DFT results

r²SCAN with HSE06 band edges predicts that antisite tin on the magnesium sublattice in Mg<sub>6</sub>O<sub>8</sub>Sn (Fm-3m) (remark: further charges may be stable; The perfect crystal gains by a distortion that a defect or a carrier set off in another calculation, so it is probably unstable at 0 K, and these numbers are for the undistorted form) has a zero phonon line (hole capture at charge 0) of 3.84 eV, a relaxation energy (hole capture at charge 0) of 1.37 eV, a mean phonon energy (hole capture at charge 0) of 69 meV, a lower bound on the Huang Rhys factor (hole capture at charge 0) of 20.0 and an emission peak if radiative (hole capture at charge 0) of 2.47 eV. r2SCAN gives Pb2CdSSe2 (P-3m1) (remark: without LO-TO splitting) a highest zone-center phonon of 214 cm⁻¹. r²SCAN with spin–orbit coupling gives barium trimolybdate (BaMo<sub>3</sub>O<sub>10</sub>) (P2<sub>1</sub>/c) a r2SCAN gap with the coupling of 2.75 eV. PBEsol+DMFT at 600 K with a fixed double counting gives Mn2Fe5Al (P4/mmm) (double counting: fixed, bands: pbesol, kelvin: 600) a magnetic ions' share of the states at the poorer edge of the gap by DMFT, taken as 0 if there is no gap or a wide band sets it of 0.00 %. r²SCAN+rVV10 shifted to the HSE06 gap predicts that Li2Y2USe6 (C2/m) has a calculated onset above band gap of 0.50 eV, an onset of direct absorption at 10 per μm of 3.78 eV, a direct absorption at 589 nm of 0.00 per μm and an efficiency of an ideal solar cell 0.5 μm thick by direct absorption of 6.2 %. PBEsol predicts that Au2Al2SSe3 (C2) has a static dielectric constant of 13. r2SCAN predicts that dilute-limit Ga incorporation in CaGe<sub>2</sub>Ru<sub>2</sub> (I4/mmm) (remark: it replaces Ge) has a heat of solution at saturation of 0.29 eV and a change of volume of 0.6 Å³ per solute atom. LAK predicts that AlGa<sub>4</sub>N<sub>6</sub>Y (P3m1) has a calculated smallest direct gap of 2.523 eV.